V3Ba/a-HfO2 gate stack by DFT-r2SCAN (remark: a learned potential made the glass; this method failed a lab check: effective work function on HfO₂) => gate electrode EWF 3.371 eV
Pb3Nb/a-Al2O3 gate stack by DFT-r2SCAN (remark: a learned potential made the glass; this method failed a lab check: effective work function on HfO₂) => gate electrode EWF 3.953 eV
crystalline MoTaN2/a-HfSiO4 gate stack, with 2 O/nm² at the interface by DFT-r2SCAN (remark: a learned potential made the glass; this method failed its lab check) => gate electrode EWF 4.432 eV
crystalline Zr3NbN4/a-ZrO2 gate stack by DFT-r2SCAN (remark: a learned potential made the glass; this method failed its lab check) => gate electrode EWF 3.522 eV
IrOs/a-ZrO2 gate stack by DFT-r2SCAN (remark: a learned potential made the glass; this method failed a lab check: effective work function on HfO₂) => gate electrode EWF 4.659 eV
Nb3Be/a-Al2O3 gate stack by DFT-r2SCAN (remark: a learned potential made the glass; this method failed a lab check: effective work function on HfO₂) => gate electrode EWF 3.865 eV
crystalline Hf3Mo/a-HfO2 gate stack, with 4.5 O/nm² at the interface by DFT-r2SCAN (remark: a learned potential made the glass; this method failed its lab check) => gate electrode EWF 3.656 eV
Hf3Os/a-Al2O3 gate stack by DFT-r2SCAN (remark: a learned potential made the glass; this method failed a lab check: effective work function on HfO₂) => gate electrode EWF 3.501 eV
Sn/a-Al2O3 gate stack by DFT-r2SCAN (remark: a learned potential made the glass; this method failed a lab check: effective work function on HfO₂) => gate electrode EWF 4.240 eV
crystalline Mo3TaN4 on amorphous HfSiO4 with 7 O/nm² between them by DFT-r2SCAN (remark: a learned potential made the glass; this method failed its lab check) => gate electrode EWF 5.806 eV
FePt/a-SiO2 gate stack by DFT-r2SCAN (remark: a learned potential made the glass) => gate electrode EWF 4.86 eV, Φ_m of the separated electrode 5.13 eV, work of separation with slabs frozen at the interface geometry 0.460 J/m2
Al3Zr/a-HfO2 gate stack by DFT-r2SCAN (remark: a learned potential made the glass; this method failed a lab check: effective work function on HfO₂) => gate electrode EWF 3.451 eV
Ru/a-HfO2 gate stack by DFT-r2SCAN (remark: a learned potential made the glass; this method failed a lab check: effective work function on HfO₂) => gate electrode EWF 4.47 eV
crystalline Ir3Ag/a-HfSiO4 gate stack, with 2 O/nm² at the interface by DFT-r2SCAN (remark: a learned potential made the glass; this method failed its lab check) => gate electrode EWF 5.714 eV
crystalline Mo3TiC4/a-ZrO2 gate stack, with 7 O/nm² at the interface by DFT-r2SCAN (remark: a learned potential made the glass; this method failed its lab check) => gate electrode EWF 4.495 eV
crystalline Mo3WC4/a-ZrO2 gate stack, with 7 O/nm² at the interface by DFT-r2SCAN (remark: a learned potential made the glass; this method failed its lab check) => gate electrode EWF 4.436 eV